First-principles data

Crystal & Space group & Theory & Remark & Net magnetic moment per formula unit [μB] \\
\hline
GdTaO4 & P2/c & rev-vdW-DF2+U & other calculations of this phase find no net moment & 7.00 \\